Simulation summary

compound	symmetry	case	method	remark	result
La2O3(0001)–Au(111) interface	-	-	r2SCAN+rVV10	this method failed a lab check: a work of adhesion's change between two substrates	work of separation 0.770 J/m²; work of adhesion (at most twice the metal's surface energy) 0.774 J/m²; contact angle 112 degrees
orthorhombic germanium disulfide	Fdd2, no. 43	As atom occupying a Ge lattice site, Wyckoff position 8a at (0, 0, 0), chemical potentials most favourable to the defect	r2SCAN+rVV10 with HSE06 band edges	-	formation energy with Fermi level in mid gap 0.93 eV